First-principles data

Formula & Space group & Theory & Remark & Formation energy [eV per atom] \\
\hline
TiMoSe$_{4}$ & No. 187 & HSE06 & doubtful: it includes the strain energy of another functional's geometry & -0.93 \\